Calculated properties

According to r2SCAN+U+rVV10, MnW2Cl10 (space group C2/c) has a magnetic moment of 0.00 Bohr magnetons per atom. According to r2SCAN+rVV10, BaDyCuTe$_{3}$ (space group Cmcm) (remark: 4f moments left out) has a magnetic moment of 0.00 Bohr magnetons per atom. According to BLYP, FePt$_{2}$Zn (space group P4/mmm) (+2.4% biaxial strain parallel to (001)) has a magnetic moment of 0.87 Bohr magnetons per atom. According to rVV10, MgNi$_{5}$ (space group Cmmm) has a magnetic moment of 0.33 Bohr magnetons per atom. At the r2SCAN level, MoRuB$_{4}$ (space group Pmmn) shows a magnetic moment of 0.00 Bohr magnetons per atom. At the WC level, Mn2TiS4 (space group Cm) (+1.6% biaxial strain in the (001) plane) shows a magnetic moment of 1.30 Bohr magnetons per atom. According to OFR2, Zr$_{6}$RhGa (space group F4$_{1}$32) has a magnetic moment of 0.00 Bohr magnetons per atom. According to r2SCAN, BeGa$_{2}$SiN$_{4}$ (space group Pna2$_{1}$) has a magnetic moment of 0.00 Bohr magnetons per atom. According to LDA, Fe$_{9}$SnSi$_{2}$ (space group Immm) has a magnetic moment of 1.21 Bohr magnetons per atom. At the PBEsol level, TiCr$_{2}$Ag$_{9}$ (space group P4/mmm) shows a magnetic moment of 0.91 Bohr magnetons per atom. At the PBEsol level, CeYLi$_{4}$In$_{2}$ (space group P4/mmm) (in the unit cell of CeYAg$_{4}$In$_{2}$) (remark: doubtful) shows a magnetic moment of 0.12 Bohr magnetons per atom. According to r2SCAN+U, CrTiSbO$_{6}$ (space group P4$_{2}$nm) has a magnetic moment of 0.00 Bohr magnetons per atom. According to r2SCAN, WNi$_{3}$Pd$_{2}$ (space group Cmmm) has a magnetic moment of 0.00 Bohr magnetons per atom. According to r2SCAN+rVV10, KNaMgGeO4 (space group Pca21) has a magnetic moment of 0.00 Bohr magnetons per atom. According to PBEsol, MnAl (space group Pm-3m) (+2.4% biaxial strain in the (001) plane) has a magnetic moment of 0.93 Bohr magnetons per atom. According to r2SCAN, CrRuGa (space group I4mm) has a magnetic moment of 0.00 Bohr magnetons per atom. According to r2SCAN, PVO$_{4}$ (space group I4$_{1}$/amd) has a magnetic moment of 0.33 Bohr magnetons per atom. At the r2SCAN level, PdZn$_{3}$ (space group I4/mmm) shows a magnetic moment of 0.00 Bohr magnetons per atom. According to PBEsol, Co$_{2}$Ag$_{2}$Rh$_{3}$ (space group Cm) has a magnetic moment of 0.71 Bohr magnetons per atom. According to r2SCAN, Co$_{6}$Ge$_{2}$P (space group P-62m) has a magnetic moment of 0.61 Bohr magnetons per atom. According to r2SCAN, NiGe2 (space group Cmce) has a magnetic moment of 0.00 Bohr magnetons per atom. At the r2SCAN level, TiW$_{7}$ (space group P4/mmm) shows a magnetic moment of 0.00 Bohr magnetons per atom. At the PBEsol+D3(BJ)-ATM level, CsUZrTe5 (space group Pmma) (+2.25% shear strain between [001] and [010]) (remark: doubtful) shows a magnetic moment of 0.21 Bohr magnetons per atom. At the PBEsol level, Fe$_{3}$PdC (space group Pm-3m) shows a magnetic moment of 1.24 Bohr magnetons per atom. At the r2SCAN level, EuCuCoP$_{2}$ (space group I-4m2) shows a magnetic moment of 1.53 Bohr magnetons per atom. According to r2SCAN+rVV10, Zn$_{3}$AsTe$_{2}$ (space group P1) has a magnetic moment of 0.00 Bohr magnetons per atom. At the r2SCAN+U level, NiTaO4 (space group I41md) shows a magnetic moment of 0.17 Bohr magnetons per atom. In the lab, Fe3Ge (Pm-3m) shows a saturation moment per atom of 1.65 μB (cubic L1_2 (ε1), 0 K). At the r2SCAN level, Fe$_{3}$Ge (space group Pm-3m) shows a magnetic moment of 1.95 Bohr magnetons per atom. According to r2SCAN, TiNi$_{11}$Be$_{8}$ (space group P4/mmm) has a magnetic moment of 0.00 Bohr magnetons per atom. According to r2SCAN, TiIn2 (space group I41/amd) (remark: the magnetic order is undecided) has a magnetic moment of 0.00 Bohr magnetons per atom. At the r2SCAN level, HfTi2 (space group P6/mmm) shows a magnetic moment of 0.00 Bohr magnetons per atom. According to revTPSS, Ta$_{2}$Co$_{6}$B (space group Fm-3m) has a magnetic moment of 0.11 Bohr magnetons per atom.